DFT results

Sr$_2$NiCuSn$_4$ (Amm2) / r2SCAN meta-GGA / unscreened intraband plasma energy 4.25 eV / minimum unscreened plasma energy over polarizations 3.53 eV / energy of the lowest plasmon mode 12.44 eV / α$_s$ (opaque sample) 46 % / T$_{vis}$ of a 10 nm film 31 % / width of the photon-energy range with hyperbolic dispersion 0.00 eV
Sc$_2$S$_2$Se (Immm) / PET-MAD-S 1.6 (machine-learned potential) / bulk elastic modulus 56 GPa
YPtZn$_2$Ga (Imm2) / r2SCAN meta-GGA / CIELAB lightness L* 81 / a* value 9 / b* coordinate in CIELAB colour space 11 / C*$_{ab}$ 14
D019 MoCo3 (P63/mmc), (10-10) surface, ending in 2 Co over MoCo / r2SCAN meta-GGA / electron work function 4.69 eV
MoCl$_6$ (P$\bar{3}$1m), at 0.5 GPa / rVV10 (remark: without LO-TO splitting) / highest phonon wavenumber at q = 0 (without LO–TO splitting) 368 1/cm
thiospinel CuV$_2$S$_4$, j: 0.54, double counting: fixed, kelvin: 600 / PBEsol+DMFT at 600 K with J = 0.54 eV and a fixed double counting / magnetic-ion contribution to the states at the poorer edge of the DMFT gap (0 if there is no gap or a wide band sets it) 0.00 %
Ni$_3$Rh$_4$Si (I4/mmm) / r²SCAN+SOC / magnetization due to electron spin 0.25 T
Pd$_5$CuAu$_6$ (Immm) / r2SCAN meta-GGA / partial DOS of Pd 4d states at E$_F$ per eV and Pd atom 0.58 / partial DOS of Cu 3d states at E$_F$ per eV and Cu atom 0.10 / partial DOS of Au 5d states at E$_F$ per eV and Au atom 0.13
indium(I) selenide (Fmm2), same cell size and shape as In$_2$Te / DFT (PBEsol) / computed bandgap 0.00 eV
a-Se$_{0.55}$Sb$_{0.34}$Ge$_{0.11}$ / r²SCAN with HSE06's shift (remark: a learned potential made the glass; this method failed a lab check: Tauc gap, between like materials) / computed Tauc-plot optical bandgap 1.171 eV
Rb3MnO4 (I-42m) / DD-r²SCANH / computed bandgap 5.69 eV
Rb2GeF6 (P-3m1) / r2SCAN meta-GGA / heat capacity per unit mass at constant volume and 298 K 0.531 J/(g K)
Ca$_3$Sc$_2$O$_6$ (I4/mmm), same cell size and shape as Ca$_3$Al$_2$O$_6$ / HSE06 hybrid DFT / mean nearest-neighbour distance 1.983 Å / mean bond length between the Sc site and its 5 nearest neighbours 1.903 Å
Ti$_3$TaAl$_2$C$_2$ (P3m1) / r2SCAN meta-GGA / crystallographic density D$_x$ 6.000 g/cc / mean nearest-neighbour distance 2.304 Å / a 3.052 Å / lattice parameter c 13.81 Å / mean bond length between the Al site and its 12 nearest neighbours 2.963 Å
amorphous silicon lanthanum aluminum oxynitride (La/(Si+La+Al) = 0.35, Al/(Si+La+Al) = 0.13, N/(N+O) = 0.37) / r²SCAN+rVV10 (remark: a learned potential made the glass; this method failed its lab check; its conductivities tend to be low) / AF thermal conductivity at 300 K 0.711 W/m-K / α(300 K) 0.356 mm²/s
V$_2$PdCu (P4/mmm) / DFT-LDA / average DOS within approximately ±0.2 eV of the Fermi level 1.016 states/eV per atom / average v$_F$ 3.376 10⁵ m/s
Y$_2$AgAuSe$_4$ (P$\bar{6}$m2) / r²SCAN+rVV10 / DOS-weighted average of E − E$_{VBM}$ over occupied Se 4p states -2.30 eV
AcIr$_2$ (Fd$\bar{3}$m) / r2SCAN meta-GGA / computed bandgap 0.00 eV
CsKMgCl$_4$ (P2$_1$/m) / r²SCAN+rVV10 / energy spacing of the two uppermost valence bands 0.00 eV
PbSi$_3$C$_3$Sn (Pm), same cell size and shape as GeSi$_3$C$_3$Sn / PET-OMAD-S (machine-learned potential) / lowest zone-center optical phonon frequency (negative if imaginary) 82.00 1/cm
Cs$_2$MgCl$_4$ (I4/mmm) / HSE06 hybrid DFT / computed smallest valence-to-conduction band separation at the same k-point 6.39 eV
hexagonal Pd$_2$Ge (P$\bar{6}$2m), copper dissolved at low concentration / r2SCAN meta-GGA (remark: it replaces Pd) / ΔH$_{sol}$ at saturation 0.11 eV / solute relaxation volume -2.1 Å³ per solute atom
Au$_{14}$ZnGa (Cmmm) / r2SCAN meta-GGA / CIELAB lightness L* 83 / a* value 10 / b* coordinate in CIELAB colour space 16 / C*$_{ab}$ 19
Ru2O5 (C2/m) / HSE06 hybrid DFT / computed smallest valence-to-conduction band separation at the same k-point 2.01 eV